Simulation summary

terbium(III) phosphate (P21/c)
functional: r²SCAN
volume of the conventional unit cell: 273.8 Å³
number of atoms in the cell: 24

SiGe (P-6m2)
functional: PET-OMAD-S (machine-learned potential)
conventional cell volume (8 atoms): 169.7 Å³